Pd5Cu6Au (Immm) / r2SCAN / colour CIELAB (L*): 82 / colour CIELAB (a*): 0.00 / colour CIELAB (b*): 5 / colour CIELAB (C*): 5
Sc5PSe5 (C2/m) / r2SCAN / colour CIELAB (L*): 55 / colour CIELAB (a*): -2 / colour CIELAB (b*): -12 / colour CIELAB (C*): 12
La2MgRh3Si4 (P-4m2) / r2SCAN / colour CIELAB (L*): 74 / colour CIELAB (a*): 3 / colour CIELAB (b*): 7 / colour CIELAB (C*): 8
La2Ir4Ga3Ge (P-4m2) / r2SCAN / colour CIELAB (L*): 78 / colour CIELAB (a*): 2 / colour CIELAB (b*): 1 / colour CIELAB (C*): 3
Ca5Si4 (C2/m) / r2SCAN / colour CIELAB (L*): 73 / colour CIELAB (a*): -4 / colour CIELAB (b*): -1 / colour CIELAB (C*): 4
TlMnSeF2 (P4/mmm) / r2SCAN / colour CIELAB (L*): 68 / colour CIELAB (a*): -4 / colour CIELAB (b*): -14 / colour CIELAB (C*): 15
LaNi5Ga2 (Immm) / r2SCAN / colour CIELAB (L*): 82 / colour CIELAB (a*): 2 / colour CIELAB (b*): 5 / colour CIELAB (C*): 6
Ni2Te3Se (C2/m) / r2SCAN+rVV10 / colour CIELAB (L*): 86 / colour CIELAB (a*): -4 / colour CIELAB (b*): 9 / colour CIELAB (C*): 9